{"compound": "tetragonal Bi₂AgLa", "space_group": "P4/nmm, #129", "method": "anisotropic Eliashberg theory in r2SCAN", "superconducting temperature by anisotropic Eliashberg theory in r2SCAN [K]": 0.6}
{"compound": "hexagonal Be₃Pt₂Dy", "space_group": "P6/mmm, #191", "method": "anisotropic Eliashberg theory in r2SCAN", "superconducting temperature by anisotropic Eliashberg theory in r2SCAN [K]": 3.2}
{"compound": "tetragonal In₃ZnBa", "space_group": "I4mm, #107", "method": "anisotropic Eliashberg theory in r2SCAN", "superconducting temperature by anisotropic Eliashberg theory in r2SCAN [K]": 0.3}
{"compound": "La5DyAl2", "space_group": "P21/m", "method": "anisotropic Eliashberg theory in r2SCAN", "superconducting temperature by anisotropic Eliashberg theory in r2SCAN [K]": 4.4}